ScTiSiP in Cmcm, orthorhombic by r²SCAN (remark: the magnetic order is undecided) => total spin moment per formula unit 0.15 μB
Ac2ZnIn in Fm-3m, cubic by r²SCAN (remark: the magnetic order is undecided) => total spin moment per formula unit 0.4 μB
Cs2Se in Pnma by r²SCAN => total spin moment per formula unit 0.00 μB
CsCdAlAs2 in Pnma by HSE06+D3 => total spin moment per formula unit 0.00 μB
U2FeIr3 in P6_3/mmc, hexagonal by r²SCAN => total spin moment per formula unit 1.06 μB
ThMoSi2 in Pnma, orthorhombic by r²SCAN => total spin moment per formula unit 0.00 μB
TlC8F in P3 by r²SCAN+rVV10 => total spin moment per formula unit 0.00 μB
W2Mn3Co in R-3m, rhombohedral by r²SCAN => total spin moment per formula unit 2.12 μB
Mo3Co2C in P4_132, cubic by PBE => total spin moment per formula unit 2.17 μB
Sr(SH)I in P63mc by r²SCAN+rVV10 => total spin moment per formula unit 0.00 μB
Co2Pt5Ni3 in C2/m, monoclinic by PBEsol (remark: another spin order may be lower) => total spin moment per formula unit 7.77 μB
Na4MnSn3S8 in R-3m, rhombohedral by r²SCAN => total spin moment per formula unit 0.00 μB